orthorhombic SrPd<sub>2</sub>Ga<sub>5</sub> [Immm] was studied in r²SCAN, where its interband contribution to ε<sub>2</sub> at 0.5 eV equals 51, its interband contribution to ε<sub>2</sub> at 0.75 eV equals 46, its interband contribution to ε<sub>2</sub> at 1 eV equals 44, its interband contribution to ε<sub>2</sub> at 1.25 eV equals 41, its interband contribution to ε<sub>2</sub> at 1.5 eV equals 36 and its interband contribution to ε<sub>2</sub> at 2 eV equals 23.

Within r²SCAN, Ca3Ni7B2 [R-3m] is found to have an interband contribution to ε<sub>2</sub> at 3 eV of 9.1 and an interband contribution to ε<sub>2</sub> at 5 eV of 6.2.

Within r²SCAN, monoclinic Ni<sub>3</sub>RhSi<sub>4</sub> [Pm] is found to have an interband contribution to ε<sub>2</sub> at 3 eV of 14 and an interband contribution to ε<sub>2</sub> at 5 eV of 13.

Within r²SCAN, Sr2Ca6Ni [Fm-3m] is found to have an interband contribution to ε<sub>2</sub> at 3 eV of 2.9 and an interband contribution to ε<sub>2</sub> at 5 eV of 1.9.

tetragonal Pd<sub>6</sub>Cu<sub>2</sub>Si [P4<sub>2</sub>/mnm] was studied in r²SCAN, where its interband contribution to ε<sub>2</sub> at 0.5 eV equals 105, its interband contribution to ε<sub>2</sub> at 0.75 eV equals 63, its interband contribution to ε<sub>2</sub> at 1 eV equals 42, its interband contribution to ε<sub>2</sub> at 1.25 eV equals 31, its interband contribution to ε<sub>2</sub> at 1.5 eV equals 24 and its interband contribution to ε<sub>2</sub> at 2 eV equals 18.

rhombohedral MgPd<sub>2</sub>In<sub>4</sub> [R-3m] was studied in r²SCAN, where its interband contribution to ε<sub>2</sub> at 3 eV equals 7.2 and its interband contribution to ε<sub>2</sub> at 5 eV equals 4.3.

Within r²SCAN, β-V<sub>4</sub>As<sub>3</sub> is found to have an interband contribution to ε<sub>2</sub> at 0.5 eV of 41, an interband contribution to ε<sub>2</sub> at 0.75 eV of 33, an interband contribution to ε<sub>2</sub> at 1 eV of 27, an interband contribution to ε<sub>2</sub> at 1.25 eV of 25, an interband contribution to ε<sub>2</sub> at 1.5 eV of 22 and an interband contribution to ε<sub>2</sub> at 2 eV of 18.

cubic HoAs (holmium arsenide) [Fm-3m] was studied in r²SCAN, where its interband contribution to ε<sub>2</sub> at 3 eV equals 9.4 and its interband contribution to ε<sub>2</sub> at 5 eV equals 9.6.

Within r²SCAN, orthorhombic YNiPt [Imma] is found to have an interband contribution to ε<sub>2</sub> at 0.5 eV of 66, an interband contribution to ε<sub>2</sub> at 0.75 eV of 74, an interband contribution to ε<sub>2</sub> at 1 eV of 46, an interband contribution to ε<sub>2</sub> at 1.25 eV of 28, an interband contribution to ε<sub>2</sub> at 1.5 eV of 26 and an interband contribution to ε<sub>2</sub> at 2 eV of 29.

La2Ga [Pnma] was studied in r²SCAN, where its interband contribution to ε<sub>2</sub> at 3 eV equals 12 and its interband contribution to ε<sub>2</sub> at 5 eV equals 5.2.

tetragonal VRhH [P4/mmm] was studied in r²SCAN, where its interband contribution to ε<sub>2</sub> at 0.5 eV equals 30, its interband contribution to ε<sub>2</sub> at 0.75 eV equals 31, its interband contribution to ε<sub>2</sub> at 1 eV equals 29, its interband contribution to ε<sub>2</sub> at 1.25 eV equals 36, its interband contribution to ε<sub>2</sub> at 1.5 eV equals 46 and its interband contribution to ε<sub>2</sub> at 2 eV equals 35.

Within r2SCAN+rVV10, rhombohedral InZr<sub>4</sub>Se<sub>8</sub> [R-3m] is found to have an interband contribution to ε<sub>2</sub> at 0.5 eV of 11, an interband contribution to ε<sub>2</sub> at 0.75 eV of 4.1, an interband contribution to ε<sub>2</sub> at 1 eV of 2.9, an interband contribution to ε<sub>2</sub> at 1.25 eV of 3.1, an interband contribution to ε<sub>2</sub> at 1.5 eV of 3.5 and an interband contribution to ε<sub>2</sub> at 2 eV of 8.5.

AgInSe2 [P3m1] was studied in r2SCAN+rVV10, where its interband contribution to ε<sub>2</sub> at 3 eV equals 5.4 and its interband contribution to ε<sub>2</sub> at 5 eV equals 7.2.

Within r²SCAN, rhombohedral Li<sub>6</sub>Ir<sub>2</sub>Ge [R-3m] is found to have an interband contribution to ε<sub>2</sub> at 3 eV of 10 and an interband contribution to ε<sub>2</sub> at 5 eV of 4.1.

Within r2SCAN+rVV10, trigonal Ba<sub>3</sub>Ag<sub>2</sub>Zn<sub>2</sub>Sb<sub>4</sub> [P-3m1] is found to have an interband contribution to ε<sub>2</sub> at 3 eV of 12 and an interband contribution to ε<sub>2</sub> at 5 eV of 8.1.

Within r²SCAN, tetragonal Y<sub>3</sub>Rh<sub>4</sub>B<sub>4</sub>C<sub>3</sub> [I4/mmm] is found to have an interband contribution to ε<sub>2</sub> at 0.5 eV of 29, an interband contribution to ε<sub>2</sub> at 0.75 eV of 27, an interband contribution to ε<sub>2</sub> at 1 eV of 26, an interband contribution to ε<sub>2</sub> at 1.25 eV of 23, an interband contribution to ε<sub>2</sub> at 1.5 eV of 19 and an interband contribution to ε<sub>2</sub> at 2 eV of 15.